* Ba6OSe3S2 (C2/m, monoclinic), holes in the valence band: r²SCAN+SOC thermoelectric power (TEP) at 300 K with doping of 1e+18 per cubic centimetre 510 μV K⁻¹, thermoelectric power (TEP) at 300 K with doping of 1e+19 per cubic centimetre 319 μV K⁻¹, thermoelectric power (TEP) at 300 K with doping of 1e+20 per cubic centimetre 168 μV K⁻¹, thermoelectric power (TEP) at 300 K with doping of 1e+21 per cubic centimetre 86 μV K⁻¹
* MnGaF5 (Immm, orthorhombic): r²SCAN+U heat of formation -2.91 eV atom⁻¹
* Ni2MnFe3(PO4)6 (R3, rhombohedral): r²SCAN+U C11 233 GPa, C12 107 GPa, C13 82.9 GPa, C33 203 GPa, C44 47.1 GPa, C14 0.5 GPa
* MgCd3STe3 (P3m1, trigonal): PBEsol hole effective mass mh* harmonically averaged over directions 0.227 m_0
* C5H7CdCl2N3O3 (P-1): r²SCAN+rVV10 C44 9.2 GPa, C55 6.5 GPa, C66 10.0 GPa, C14 -0.1 GPa, C15 -0.5 GPa, C16 -0.1 GPa
* YSc2Bi2Te (P63/mmc, hexagonal): r2SCAN mean atomic volume 28.2 Å^3/atom
* monoclinic zirconium(IV) oxide, La_{Zr}–Sc_{Zr} complex: HSE06 (remark: the host may rearrange around La_Zr–Sc_Zr(+1); a lower state of La_Zr–Sc_Zr(+1) may be missing; the host may rearrange around La_Zr(+1)) pair binding energy ((La_{Zr}-Sc_{Zr})• formed from La_{Zr}• + Sc_{Zr}×, energy cost of separating the pair) 1.73 eV
* BaY0.5La1.5PdO5 (P4/mbm), random alloy: r2SCAN ΔH_mix 8.6 meV atom⁻¹, solid-solution interaction parameter W 0.207 eV per shared site, density ρ 6.99 g/cm3, V/V_Vegard − 1 0.2 %
* In4AlAs5 (R3m): HISS calculated minimum direct band gap 1.167 eV, hole effective mass mh* harmonically averaged over directions 0.149 m_0
* LaZn2Ga (Amm2): r2SCAN R(450 nm) 62 %, R(550 nm) 64 %, R(633 nm) 62 %, R(650 nm) 61 %
* Mn8Co4Si3Ge (P-43m, cubic): PET-OMat-S (machine-learned potential) incompressibility 200 GPa
* tellurium(IV) fluoride (P212121, orthorhombic), (102) surface, F termination above 2 F, F and Te2F3: r²SCAN+rVV10 perpendicular relaxation of the outermost fluorine atoms away from the slab's central plane -0.07 Å
* Cu6Zn5Ge (P2/m), Ni substituting for Cu (next to 4 Cu, 2 Ge and 6 Zn), 1 in 12: LDA (remark: doubtful: it includes the strain energy of another functional's geometry) substitutional energy -0.51 eV
* Ca3PtAl3Sn2 (P-62m, hexagonal): r2SCAN ρλ product along the least favorable axis 30.9 ×10⁻¹⁶ Ω m²
* Ca3IrO6 (P21/c, monoclinic), at 300 K: r2SCAN 100 × F_cubic/F_harmonic at classical thermal displacements 16, percent 4-phonon contribution to τ⁻¹ of heat-carrying phonons 17, wave-like tunneling share of κL in percent 17
* rhombohedral Ga2O3(01-12) deposited on orthorhombic Mg2SiO4(010): r²SCAN+rVV10 work of separation 2.06 J/m², shortest distance across the interface 1.82 Å, interfacial dipole shift -0.0589 eV
* MgTa3O8 (Immm, orthorhombic): r²SCAN, for the best-conducting or the mean polarisation energy of the lowest-lying plasmon mode for the most conducting or the mean polarization 1.17 eV
* SrB2O4 (P21/c): r2SCAN (remark: without LO-TO splitting) ω_max(Γ) 1199 cm^-1
* fcc Au(111) deposited on cubic YN(100): r²SCAN+rVV10 shortest distance across the interface 2.37 Å, interfacial dipole shift 2.26 eV
* Cd2Ge2As3P (C2): r²SCAN+SOC (remark: The undoped crystal's own electrons and holes change the coefficient by 10 μV/K or more up to 10¹⁸ per cm³ at 600 K and up to 10¹⁹ at 900 K, and the second set's often at heavier doping and lower temperature too. Those values hang on the gap, and on giving electrons and holes the same relaxation time. r2SCAN usually makes a gap too narrow. HSE06 gives these bands a gap of 0.83 eV) smallest principal value of intrinsic σ/τ at 300 K 0.00015 ×10¹⁸ per Ω m s, smallest principal value of intrinsic σ/τ at 600 K 0.031 ×10¹⁸ per Ω m s, smallest principal value of intrinsic σ/τ at 900 K 0.24 ×10¹⁸ per Ω m s
* zirconium monoboride (R-3m, rhombohedral): PBEsol mean atomic volume 13.6 Å^3/atom
* ZrSnO3 (R-3, rhombohedral): HSE06 calculated E_gap 2.94 eV
* Cd6SeS3Te2 (C2, monoclinic), +2.4% shear strain between [100] and [010]: r2SCAN lowest zone-center optical phonon frequency (negative if imaginary) 36.77 cm^-1
* C14H20MnN2O14 (P-1): r²SCAN+U+rVV10 spacing between the uppermost valence band and the next one of like spin 0.04 eV, energy separation between the spin-up and spin-down valence-band maxima 1.32 eV